{"formula": "BaPbGe2O6", "sg": "P4/mmm", "xc": "r2SCAN+rVV10", "unit cell volume (Z = 1) [Å³]": 115.6}
{"formula": "NaCl-type rhodium monohydride", "xc": "DFT-PBE", "unit cell volume (8 atoms) [Å³]": 66.08}
{"formula": "La3Fe5O12", "sg": "No. 230", "xc": "DFT-r2SCAN", "unit cell volume [Å³]": 2064, "number of atoms in the cell": 160}
{"formula": "EuGaGe", "sg": "No. 194", "xc": "DFT-r2SCAN", "unit cell volume (12 atoms) [Å³]": 277.7, "volume per atom [Å³]": 23.14}